ordered Ga₀.₂Al₀.₈As₀.₂Sb₀.₈ in Imm2, orthorhombic by r²SCAN => mean electron mass 0.12 m_e
RbIF in I4/mmm by r²SCAN => mean electron mass 0.90 m_e
Al1 Nb2 Rh2 Sb1 in I-42d, tetragonal by MS0 (remark: doubtful) => mean electron mass 0.19 m_e
S2 Se4 Sn3 in P3m1, trigonal by r2SCAN+D3(BJ) => mean electron mass 0.37 m_e
CaGeI4 in C2/m by rVV10 => mean electron mass 0.36 m_e
I3 Rb1 Zn1 in Cmc2₁, orthorhombic by r2SCAN+rVV10 => mean electron mass 0.41 m_e
Cs2TmNpSe4 in P2/m by r2SCAN+rVV10 => mean electron mass 0.43 m_e
2H delafossite AuAlO₂ by r²SCAN => mean electron mass 0.59 m_e
Ca2 O4 Pt1 in Pbam, orthorhombic by GGA-PBEsol => mean electron mass 1.00 m_e
Br7 Cs4 U1 in C2/m, monoclinic by r2SCAN+U => mean electron mass 2.00 m_e
zinc gallium sulfide in R-3m, rhombohedral by r2SCAN+rVV10 => mean electron mass 0.23 m_e
As2 La1 O2 Y1 Zn2 in P4mm, tetragonal, 1 + 1 superlattice by TASK => mean electron mass 0.25 m_e